{"compound": "Na3AgO2", "space_group": "Ibam", "system": "N dopant on an O site", "method": "r²SCAN with HSE06 band edges", "photoluminescence linewidth at 300 K for recombination of a valence-band hole with the defect in charge state -1 [eV]": 0.39}
{"compound": "ZrTiO4", "space_group": "P2/c", "system": "Nb dopant on a Zr site", "method": "r²SCAN with HSE06 band edges", "remark": "further charges may be stable", "photoluminescence linewidth at 300 K for recombination of a valence-band hole with the defect in charge state 0 [eV]": 0.59}
{"compound": "Mg2SiO4", "space_group": "P-3m1", "system": "Mg-site vacancy, Wyck. 3f, x/a = 0.5, y/b = 0, z/c = 0.5", "method": "r²SCAN with HSE06 band edges", "emission linewidth at 300 K for electron capture by the -1 charge state [eV]": 0.81}
{"compound": "BaAg2O2", "space_group": "I4_1/amd", "system": "Ag-on-Ba antisite defect", "method": "r²SCAN with HSE06 band edges", "remark": "further charges may be stable", "photoluminescence linewidth at 300 K for recombination of a valence-band hole with the defect in charge state -3 [eV]": 0.43}
{"compound": "HfSnO4", "space_group": "Cmmm", "system": "Al on Hf's site", "method": "r²SCAN with HSE06 band edges", "remark": "further charges may be stable", "emission linewidth at 300 K for electron capture by the 0 charge state [eV]": 0.68}
{"compound": "LiSi2N3", "space_group": "Cmc2_1", "system": "Fe dopant on a Li site", "method": "r²SCAN with HSE06 band edges", "photoluminescence linewidth at 300 K for recombination of a valence-band hole with the defect in charge state 0 [eV]": 0.58}
{"compound": "LiNbO2", "space_group": "R3m", "system": "Cl dopant on an O site, Wyckoff site 3a, x = 0, y = 0, z = 0.42", "method": "r²SCAN with HSE06 band edges", "remark": "further charges may be stable", "photoluminescence linewidth at 300 K for recombination of a valence-band hole with the defect in charge state 0 [eV]": 0.29}
{"compound": "Na2HgO2", "space_group": "I4/mmm", "system": "Li dopant on a Hg site", "method": "r²SCAN with HSE06 band edges", "remark": "further charges may be stable", "emission linewidth at 300 K for electron capture by the 0 charge state [eV]": 0.46}